Calculated properties

compound; symmetry; case; functional; site-averaged isomer shift δIS (rel. to Ir metal) [mm/s]
orthorhombic Ti3Ir5; Cmmm, #65; 193Ir Mössbauer spectrum; r2SCAN meta-GGA; 0.81
VWIr3; P-1; 193Ir Mössbauer spectrum; r2SCAN meta-GGA; 0.83